First-principles data

Compound	Space group	Case	Functional	Linear specific heat coefficient γ [mJ/(mol K²)]
MoPdPt	Cmmm	-	PBEsol+DMFT	6.714
SrLa2Pd9	R-3m	-	PBEsol+DMFT	10.74
V3Al	P4/mmm	-	PBEsol+DMFT	8.388
FeIr2Al3	P4/mmm	-	PBEsol+DMFT	7.200
Ti2VMoN2	Imm2	-	PBEsol+DMFT	12.276
TiTaHfAl5	P4/mmm	-	PBEsol+DMFT	9.120
Cu3GaS4	I-42m	-	PBEsol+DMFT	13.888
BaCo2Si2	-	(101)-oriented slab, about 11 Å thick (on the ordered crystal's own axes), with Pb for the outermost Si	PBEsol+DMFT	10.000